r2SCAN run on Pd2Mg3La2 in C2/m finished: interband ε2 (0.5 eV) = 53, interband ε2 (0.75 eV) = 44, interband ε2 (1 eV) = 35, interband ε2 (1.25 eV) = 32, interband ε2 (1.5 eV) = 27, interband ε2 (2 eV) = 18
r2SCAN run on ordered Ga0.75Al0.25As0.5Sb0.5 in P3m1 (remark: without LO-TO splitting) finished: highest zone-center phonon frequency = 354 cm-1
HSE12s run on Co7Nb2, film with its surfaces parallel to the (001) planes, about 12 Å thick, with Ni for the outermost Co finished: computed band gap = 0.00 eV
r2SCAN run on PtPdY2 in P4/mmm finished: electrons per atom (filled shells, Y 4d) = 2.0, band centre from the Fermi level (filled shells, Y 4d) = -2.78 eV, electrons per atom (filled shells, Pd 4d) = 9.3, band centre from the Fermi level (filled shells, Pd 4d) = -3.42 eV, electrons per atom (filled shells, Pt 5d) = 9.0, band centre from the Fermi level (filled shells, Pt 5d) = -3.55 eV